Computed values

1. CuMoTe2S6 in #29: r²SCAN+rVV10 volumetric mass density 4.77 g/cm3, formation energy with respect to competing phases 93 meV atom⁻¹, cohesive energy of the solid 3.63 eV atom⁻¹, density of states at the Fermi level 0.25 per eV per atom